Computed values

| crystal | space group | system | theory | remark | result |
|---|---|---|---|---|---|
| LiAg3Ru2O6 | #12 | - | r2SCAN | - | electronic density of states at the Fermi level N(E_F) 0.11 per eV per atom |
| Ni6SbAs | P4/mmm | - | HSE06 | - | computed E_gap 0.00 eV |
| In2Al3Sb5 | #119 | at 1 GPa | HSE06 | - | min. optical phonon freq. at Γ (imag. as negative) 39.80 cm⁻¹ |
| film of Mg(10-10) on InGaN2(100) [wurtzite (11-20)] | - | - | r2SCAN+rVV10 | - | shortest interfacial contact distance 1.99 angstrom; dipole-induced potential shift at the interface -0.695 eV |
| C5H16N2O10P2 | P-1 | at 1 GPa | DD-PBE0 | - | computed lowest direct band-gap energy E_dir 7.546 eV |
| film of Co2Si(101) on RuAl(111) | - | - | r2SCAN+rVV10 | - | ideal work of separation (W_sep) 4.93 J/m^2; shortest interfacial contact distance 2.18 angstrom; work function difference (Co2Si minus RuAl) 0.28 eV |
| FeSn2Te2F2 | #115 | - | r2SCAN shifted to the HSE06 gap | - | computed optical absorption onset relative to E_g 0.49 eV; optical absorption edge at 10 μm⁻¹ (direct transitions only) 1.42 eV; direct absorption coefficient at 589 nm 4.0 per μm; ideal PCE at 0.5 μm absorber thickness (direct transitions only) 18.4 % |
| InGaCdO4 | #160 | same cell size and shape as InGaZnO4 | r2SCAN | - | min. optical phonon freq. at Γ (imag. as negative) 50.52 cm⁻¹ |
| Ca6BiO8 | Fm-3m | - | r2SCAN | - | elongation of the Wulff shape 1; particle flatness (Wulff model) 1; average surface energy of the equilibrium crystal shape 0.621 J/m^2; formation energy of a 5 nm nanoparticle -2.685 eV/atom |
| ScPSe | #129 | - | r2SCAN | - | shortest P–P distance 2.54 angstrom; Sc–Se nearest-neighbor distance 2.71 angstrom |
| LiSc2O3 | Cmmm | - | r2SCAN | - | cell volume per atom 10.2 Å3/atom |
| Ti2NbS3Te3 | #156 | - | rev-vdW-DF2 | doubtful | average DOS within approximately ±0.2 eV of the Fermi level 0.682 states/eV per atom |
| Cs2Ti6O13 | #12 | - | HSE06 | - | computed smallest valence-to-conduction band separation at the same k-point 4.39 eV; computed band gap including spin-orbit coupling 4.15 eV |
| MgMn4O8 | R-3m | - | r2SCAN + spin-orbit coupling | - | anisotropy constant K 0.12 MJ/m³; E_MCA 0.028 meV per magnetic atom; spin-only saturation magnetization μ₀M_s 0.31 T |
| ZrNbVW | #216 | - | r2SCAN+D3(BJ) | - | average DOS within approximately ±0.2 eV of the Fermi level 1.406 states/eV per atom; average v_F 4.325 10⁵ m/s; Drude plasma energy ħω_p averaged over directions 6.852 eV; ⟨ρλ⟩ (orientational average) 5.199 10⁻¹⁶ Ω m² |
| Sr-ended SrVO3(001) covered by Zn(0001) | - | - | r2SCAN+rVV10 | - | separation work 0.80 J/m^2; W_adh (upper limit 2 × metal surface energy) 0.80 J/m^2; equilibrium wetting angle θ_eq 68 degrees; interfacial distance 2.87 angstrom |